Calculated properties

3R-Gd2CBr2; r²SCAN+rVV10; net magnetic moment 14.0 μB/formula unit
barium scandium oxide BaSc2O4 (C2/c); r2SCAN meta-GGA; total spin moment per formula unit 0.00 μB